First-principles data

VTl2Br2Cl4 (space group C2/m) | r2SCAN+U+rVV10 | net magnetic moment 0.00 μB/formula unit
AlCuSiSe4 (space group I222) | HSE06+D3 | magnetic moment 0.00 μB/formula unit
AlBaN (space group P4/nmm) | vdW-DF3-opt2 | net magnetic moment 0.00 μB/formula unit
ZnRu2B2 (space group I4_1/amd) | DFT-r2SCAN | magnetic moment 0.00 μB per formula unit
AlInSeS (space group C2/c) | DFT-r2SCAN | magnetic moment 0.00 μB per formula unit
PuSbOSe2 (space group P4/nmm) | r2SCAN+rVV10 | net magnetic moment 4.83 μB/formula unit
Co5Ag2Cu (space group P3m1) | DFT-r2SCAN (remark: another spin order may be lower) | magnetic moment 9.07 μB per formula unit
EuGe6C8 (space group Imm2) | PBE+U (remark: another spin order may be lower) | net magnetic moment per f.u. 6.93 μB
K4Fe3F12 (space group C2/m) | r2SCAN+U | magnetic moment 6.00 μB per formula unit
AlCa16Ge15O48 (space group P-1) | r2SCANh | net magnetic moment per f.u. 0.00 μB
Ni2P2O7 (space group C2/m) | r2SCAN+U | magnetic moment 0.00 μB per formula unit
Ni21U2B6 (space group Fm-3m) | DFT-r2SCAN | net magnetic moment per f.u. 0.74 μB
CuAgNiCo (space group Pmm2) | TM (remark: another spin order may be lower) | total magnetic moment 2.15 μB per formula unit
Mo3O3Cl11 (space group Cm) | DFT-r2SCAN (remark: the magnetic order is undecided) | total spin moment 1.00 μB per formula unit
Tc2Ge (space group Pnma) | DFT-PBEsol | magnetic moment per formula unit 0.00 μB
AgCaF3 (space group R3c) | r2SCAN+rVV10 | net moment per formula unit 0.00 μB